Calculations on TaCo2B2 (No. 139) with r2SCAN yield an elastic shear modulus of 202 GPa, a modulus of elasticity in tension of 500 GPa, a Poisson's coefficient ν of 0.24, a volumetric mass density of 11.2 g/cc, a B of 316 GPa and a universal anisotropy index (5G_V/GR + KV/KR − 6) of 0.19.
Calculations on In2Ti2O7 (C2/m) with r2SCAN yield an elastic shear modulus of 46 GPa and a modulus of elasticity in tension of 124 GPa.